{"compound": "Hf2Ta3(001) surface", "space_group": "C2/m", "system": "11.6 Å film", "method": "hybrid DFT (HSE06)", "density of states within about 0.2 eV of the Fermi level [states/eV per atom]": 0.807}